Calculated properties

cubic gallium antimonide (100) with a cubic ZrRh3(100) overlayer by r2SCAN+rVV10 with HSE06 band edges (remark: this method failed a lab check: a barrier's change between two metals on one substrate) => electron barrier 0.521 eV, hole barrier 0.0938 eV